Crystal; Space group; Functional; r2SCAN first phonon gap ω_top/ω_bottom (no gap = 1); Zero-point energy (r2SCAN) [meV per atom]; DFT (r2SCAN) vibrational entropy at T = 298 K [J/(mol K)]
TlLu(CO3)2; C2/c, #15; r2SCAN, harmonic; 1.78; 95.5; 231